{"formula": "MgCd2WO6", "sg": "R3", "case": "at 10 GPa", "xc": "DFT (PBEsol)", "min. optical phonon freq. at Γ (imag. as negative) [cm^-1]": 35.02, "⟨ε∞⟩": 5.584, "directionally averaged long-wavelength refractive index": 2.363, "refractive index difference ne − no": -0.043}
{"formula": "AgCuCdSiSe4", "sg": "I-4", "case": "+3.6% uniaxial strain along [110]", "xc": "r2SCAN meta-GGA", "min. optical phonon freq. at Γ (imag. as negative) [cm^-1]": 32.64}
{"formula": "TiPtS₃Se", "sg": "P3m1", "case": "-0.8% biaxial strain in the (0001) plane", "xc": "r2SCAN+D3(BJ)", "min. optical phonon freq. at Γ (imag. as negative) [cm^-1]": 33.85}
{"formula": "Nb₆Cr", "sg": "C2/m", "xc": "r2SCAN meta-GGA", "min. optical phonon freq. at Γ (imag. as negative) [cm^-1]": 92.17}
{"formula": "RhNi₂Co₃", "sg": "P4/mmm", "xc": "r2SCAN meta-GGA", "min. optical phonon freq. at Γ (imag. as negative) [cm^-1]": 101.5}
{"formula": "In₄N₃As", "sg": "P3m1", "xc": "SOGGA", "min. optical phonon freq. at Γ (imag. as negative) [cm^-1]": 30.75}
{"formula": "Sr₂ScAuO₆", "sg": "Fm3̄m", "xc": "HSE06 hybrid DFT", "min. optical phonon freq. at Γ (imag. as negative) [cm^-1]": -140.1}
{"formula": "Sr₂ZnO₂Cl₂", "sg": "I4/mmm", "xc": "DFT (PBEsol)", "min. optical phonon freq. at Γ (imag. as negative) [cm^-1]": 91.33}
{"formula": "Cd₆HgSe₃Te₄", "sg": "R3m", "xc": "r2SCAN meta-GGA", "min. optical phonon freq. at Γ (imag. as negative) [cm^-1]": 15.16, "average κL at 300 K [W m-1 K-1]": 1.838, "κL (⊥ c, 300 K) [W m-1 K-1]": 1.984, "c-axis component of the lattice thermal conductivity tensor at 300 K [W m-1 K-1]": 1.545, "directionally averaged lattice thermal conductivity at 300 K without isotope scattering [W m-1 K-1]": 1.852}
{"formula": "Mg2Zn3S3Te2", "sg": "R3m", "xc": "r2SCAN meta-GGA", "min. optical phonon freq. at Γ (imag. as negative) [cm^-1]": 29.78}
{"formula": "PbNb2O6", "sg": "C2/m", "xc": "DFT (PBEsol)", "min. optical phonon freq. at Γ (imag. as negative) [cm^-1]": 54.54, "⟨ε∞⟩": 5.252, "directionally averaged long-wavelength refractive index": 2.292, "experiment": "PbNb2O6 (phase not stated): refractive index = 2.4 (at 671 nm, least principal value)"}
{"formula": "In3Ga3AlP7", "sg": "R3m", "xc": "DFT (PBEsol)", "min. optical phonon freq. at Γ (imag. as negative) [cm^-1]": 34.30}
{"formula": "NiAu4In", "sg": "P4/mmm", "xc": "HSE06 hybrid DFT", "min. optical phonon freq. at Γ (imag. as negative) [cm^-1]": 41.56}
{"formula": "ZrTi₄HfN₆", "sg": "P3m1", "xc": "DFT (PBEsol)", "min. optical phonon freq. at Γ (imag. as negative) [cm^-1]": 95.12, "ρph(300 K) in the ab plane [micro-ohm cm]": 18.93, "phonon-induced electrical resistivity in the c direction at 300 K [micro-ohm cm]": 18.13, "electron-phonon coupling strength λ": 0.688, "electronic mean free path ℓ at 300 K [nm]": 4.277}
{"formula": "Ni₅Al₃", "sg": "Cmmm", "xc": "HSE12s", "min. optical phonon freq. at Γ (imag. as negative) [cm^-1]": 122.9}
{"formula": "TiV₂C", "sg": "Cmcm", "xc": "HSE06 hybrid DFT", "min. optical phonon freq. at Γ (imag. as negative) [cm^-1]": 190.2}
{"formula": "Sr₂CdO₃", "sg": "Imm2", "case": "+2.4% biaxial strain in the (001) plane", "xc": "r2SCAN meta-GGA", "min. optical phonon freq. at Γ (imag. as negative) [cm^-1]": -26.38}
{"formula": "Zr₇Cr", "sg": "Cmmm", "xc": "r2SCAN meta-GGA", "min. optical phonon freq. at Γ (imag. as negative) [cm^-1]": 33.98}
{"formula": "CaBiS₃", "sg": "C2/m", "case": "on the lattice of CaBiSe3", "xc": "DFT (PBEsol)", "min. optical phonon freq. at Γ (imag. as negative) [cm^-1]": -54.73}
{"formula": "Li₃SbS₃Te", "sg": "R3m", "xc": "SevenNet-0 (machine-learned potential)", "min. optical phonon freq. at Γ (imag. as negative) [cm^-1]": 34.52}
{"formula": "rhombohedral dibismuth tritelluride", "case": "-3.6% uniaxial strain along [1-100], other dimensions held", "xc": "rVV10", "min. optical phonon freq. at Γ (imag. as negative) [cm^-1]": 38.30}
{"formula": "aluminium antimonide (AlSb)", "case": "-1% uniaxial strain along [110]", "xc": "r2SCAN meta-GGA", "min. optical phonon freq. at Γ (imag. as negative) [cm^-1]": 316.0, "average κL at 300 K [W m-1 K-1]": 61.36, "directionally averaged lattice thermal conductivity at 300 K without isotope scattering [W m-1 K-1]": 64.48, "experiment": "unstrained AlSb (zincblende, F-43m): thermal conductivity = 57 W/(m K) (298 K)"}
{"formula": "HfVGe₄", "sg": "C2/m", "xc": "r2SCAN meta-GGA", "min. optical phonon freq. at Γ (imag. as negative) [cm^-1]": 104.7}
{"formula": "silicon(II) sulfide (SiS)", "sg": "Cmc2₁", "case": "+2% biaxial strain in the (010) plane", "xc": "DFT-LDA", "remark": "doubtful: the cell's symmetry or starting geometry may have kept it from a lower structure", "min. optical phonon freq. at Γ (imag. as negative) [cm^-1]": -50.84}